Simulation summary

PBEsol, harmonic run on La₂YAl (space group No. 63) finished: ratio of the lowest phonon gap's upper edge to its lower (1 if there is no gap) by PBEsol = 1.11, zero-point energy by PBEsol = 20.7 meV per atom, vibrational entropy at 298 K by PBEsol = 176.8 J/(mol K)
PET-OMAD-S (machine-learned potential) run on CaNi₂P₂ (space group No. 139) finished: lowest optical phonon at the zone centre (negative if imaginary) = 127.0 cm⁻¹, mean linear thermal expansion coefficient at 300 K = 13.08 10⁻⁶/K, mean Grüneisen parameter at 300 K = 1.814, heat capacity at constant pressure at 300 K = 113.90 J/(mol K), entropy at 298.15 K = 130.70 J/(mol K)
PBEsol, harmonic run on Cs₂PdI₆ (space group No. 225) finished: top of the phonon spectrum by PBEsol = 201 cm⁻¹, most imaginary phonon (negative, or 0 if there is none) by PBEsol = 0 cm⁻¹, frequency of the lowest optical phonon at the zone's centre by PBEsol (negative if imaginary) = 28 cm⁻¹, harmonic heat capacity at 298 K by PBEsol = 221.4 J/(mol K), mean frequency of Cs's vibrations by PBEsol = 48 cm⁻¹, root-mean-square displacement of Cs along one axis at 298 K by PBEsol = 0.192 Å
self-consistent phonons (a learned potential corrected by r2SCAN+rVV10, on DFT's structure as the potential relaxed it when warm) run on vacancy-ordered double perovskite Rb₂PdBr₆ finished: temperature from which it is stable by SCPH in a potential corrected to r2SCAN = 0.0 K, static frequency of the softest mode that doubles the cell at 300 K by SCPH in a potential corrected to r2SCAN = 25 cm⁻¹, static frequency of the lowest optical mode at Γ at 300 K by SCPH in a potential corrected to r2SCAN = 32 cm⁻¹, lowest static frequency in the superlattice at 300 K by SCPH in a potential corrected to r2SCAN = 23 cm⁻¹, vibrational entropy at 300 K by SCPH in a potential corrected to r2SCAN = 420.3 J/(mol K), vibrational free energy at 300 K by SCPH in a potential corrected to r2SCAN = -65.9 meV per atom
DFT (PBEsol) run on Sr2TeSe (space group P4/mmm) finished: mean linear thermal expansion coefficient at 300 K = 15.96 10⁻⁶/K, mean Grüneisen parameter at 300 K = 1.554, heat capacity at constant pressure at 300 K = 99.72 J/(mol K), entropy at 298.15 K = 176.12 J/(mol K)
PET-OMAD-S (machine-learned potential) run on GaAl₃N₄ (space group No. 115) finished: lowest optical phonon at the zone centre (negative if imaginary) = 177.0 cm⁻¹, mean linear thermal expansion coefficient at 300 K = 3.442 10⁻⁶/K, mean Grüneisen parameter at 300 K = 0.793, heat capacity at constant pressure at 300 K = 128.72 J/(mol K), entropy at 298.15 K = 97.04 J/(mol K)
DFT-LDA run on Ba2NCl (space group R-3m) finished: lowest optical phonon at the zone centre (negative if imaginary) = 68.50 cm⁻¹, mean linear thermal expansion coefficient at 300 K = 12.39 10⁻⁶/K, thermal expansion coefficient across the c axis at 300 K = 12.56 10⁻⁶/K, thermal expansion coefficient along the c axis at 300 K = 12.03 10⁻⁶/K, mean Grüneisen parameter at 300 K = 1.248, heat capacity at constant pressure at 300 K = 96.64 J/(mol K)
PET-OMAD, quasi-harmonic to first order, at constant pressure (on a structure that the potential relaxed and DFT didn't) run on Mg₂Pt₂In (space group No. 127) finished: heat capacity at constant pressure at 300 K by a learned potential = 119.5 J/(mol K)